DFT results

formula; space group; functional; remark; result
amorphous As14Se59Te27; -; r²SCAN+rVV10; a learned potential made the glass; ρ 4.79 g/cm³
α-Mg3Sb2 (0001)/trigonal Pd3P2S8 (0001); -; r²SCAN+rVV10; -; "work of separation 0.209 J/m^2; shortest interatomic distance across the interface 2.57 Å; interface dipole potential -1.36 eV"
BiPd3As; Immm, no. 71; HSE06; -; computed electronic band gap 0.00 eV
BiAgFr2Cl6; Fm-3m, no. 225; r2SCAN; -; ε(0) 10.3